Calculated properties

crystal, symmetry, method, result
tetragonal Ba₂SrH₄(CN₂), P4/mbm, DFT (r2SCAN), cell volume 356.0 Å³; number of formula units Z 2
rhombohedral LiHN₂O₆, R32, PBE+D3(BJ), "cell volume (hexagonal axes, 30 atoms) 283.0 Å³; volume per atom 9.435 Å³"